At the DD-RSH-CAM level, a Sb-on-Sn substitution in AsMgPSn (space group I2_12_12_1) shows a (1+/0) level relative to the valence band maximum of 1.61 eV and a (1+/0) level's depth below the conduction band minimum of 0.25 eV.